Simulation summary

Zn2CoNi in C2/m by SevenNet-l3i5 (machine-learned potential) → lowest optical phonon at the zone centre (negative if imaginary) 120.1 cm⁻¹
Ag2Al in I4/mmm, no. 139 by HSE06 → lowest optical phonon at the zone centre (negative if imaginary) 115.8 cm⁻¹
BaZnTe2O7 in Ama2, no. 40, -3% biaxial strain in the (001) plane, other dimensions held by MACE-MPA-0 (machine-learned potential) → lowest optical phonon at the zone centre (negative if imaginary) 28.70 cm⁻¹
quaternary Heusler MnCoNiAl by PET-OMat-S (machine-learned potential) → lowest optical phonon at the zone centre (negative if imaginary) 211.3 cm⁻¹
ordered GeS1.75Te0.25 in R3m, no. 160 by r²SCAN → lowest optical phonon at the zone centre (negative if imaginary) 58.75 cm⁻¹
Cd2SiS4 in I-42m, +3% uniaxial strain along [100] by r²SCAN → lowest optical phonon at the zone centre (negative if imaginary) 61.98 cm⁻¹, mean electronic relative permittivity 4.849, long-wavelength refractive index (mean over directions) 2.202
Mg3Zn3S4Te2 in P3m1 by PBEsol → lowest optical phonon at the zone centre (negative if imaginary) 21.99 cm⁻¹, mean lattice thermal conductivity at 300 K 4.101 W/(m K), lattice thermal conductivity across the c axis at 300 K 5.185 W/(m K), mean lattice thermal conductivity at 300 K with a single isotope of each element 4.218 W/(m K)
Au4Ag2ZnCd in I4/mmm, no. 139, +2% uniaxial strain along [110] by r²SCAN → lowest optical phonon at the zone centre (negative if imaginary) 50.03 cm⁻¹